Computed values

Bi$_{2}$K$_{5}$F$_{12}$ in No. 12 / r2SCAN meta-GGA / plasma frequency: 0.62 eV / rms Fermi velocity: 1.12 ×10⁵ m/s / resistivity times mean free path: 156 ×10⁻¹⁶ Ω m² / lowest plasma frequency: 0.12 eV / highest plasma frequency: 0.97 eV / resistivity times mean free path along best axis: 68.2 ×10⁻¹⁶ Ω m²
ZrSiTe in P4/nmm / r2SCAN+rVV10 / states at Fermi level with spin-orbit coupling: 0.21 per eV per atom
P6/mmm ThIr5(0001) on R3m InSe(0001) / r2SCAN+rVV10 / shortest distance across: 2.41 Å / interface dipole: -0.279 eV
Pd$_{4}$S$_{0.5}$Se$_{0.5}$ in No. 114, statistically disordered mixed crystal / r2SCAN meta-GGA / mean nearest neighbour distances (Pd–S): 2.42 Å / mean nearest neighbour distances (Pd–Se): 2.49 Å
SbBO$_{3}$ in No. 14 / r2SCAN+rVV10 / vibrational free energy (50 K): 92 meV/atom / vibrational free energy (100 K): 90 meV/atom / vibrational free energy (200 K): 80 meV/atom / vibrational free energy (298 K): 64 meV/atom / vibrational free energy (600 K): -17 meV/atom / vibrational free energy (1000 K): -176 meV/atom
Al$_{3}$B$_{3}$As$_{4}$Sb$_{2}$ in No. 156 / MACE-MPA-0 (machine-learned potential) / elastic constant C44: 27.48 GPa / Poisson's ratio (Hill average): 0.329 / Vickers hardness (empirical estimate): 4.269 GPa / longitudinal speed of sound in a polycrystal: 4.958 km/s / transverse speed of sound in a polycrystal: 2.505 km/s / elastic Debye temperature: 307.2 K
Ca$_{4}$AsS$_{2}$Br in No. 139 / r2SCAN+rVV10 / hole mass (in the ab plane): 0.59 m_e / hole mass (along c): 1.1 m_e
SrS(100)/SrCaSi(100) / r2SCAN+rVV10 with HSE06 band edges / valence offset (film less substrate): -2.80 eV / conduction offset (film less substrate): -0.224 eV
Ag$_{5}$Pt$_{5}$Ba$_{2}$ in No. 47 / r2SCAN meta-GGA / formation energy: -0.43 eV/atom
potassium aurate in No. 63 / r2SCAN meta-GGA / r2SCAN gap without the coupling: 1.89 eV
NiMgNaAtO$_{6}$ in No. 149 / r2SCAN+U / net magnetic moment: 0.00 μB/atom
ordered Sn$_{0.1}$Si$_{0.3}$Ge$_{0.6}$ in No. 8 / GFN1-xTB (tight binding) / volume: 24.3 Å³/atom
Fm-3m ZrN(100) on P63mc CdSe(11-20) / r2SCAN+rVV10 with HSE06 band edges (remark: this method failed a lab check: a barrier's change between two metals on one substrate) / electron barrier: -0.27 eV / hole barrier: 1.72 eV
Ti$_{4}$SiBi$_{2}$ in No. 140 / r2SCAN meta-GGA / mean Bader basin volume (Ti): 12.5 Å³ / mean Bader basin volume (Si): 19.3 Å³ / mean Bader basin volume (Bi): 33.5 Å³
BaLiP in No. 194 / DFT (PBEsol) / volume: 24.8 Å³/atom
Ir$_{2}$MnTi$_{3}$ in No. 123 / r2SCAN meta-GGA / volume: 14.2 Å³/atom